Calculated properties

Task: estimate the r²SCAN, harmonic result for pyroxene-type BiGaO3.
Answer: ratio of the lowest phonon gap's upper edge to its lower (1 if there is no gap) by r2SCAN 1.08, zero-point energy by r2SCAN 59.0 meV per atom and vibrational entropy at 298 K by r2SCAN 120.0 J/(mol K)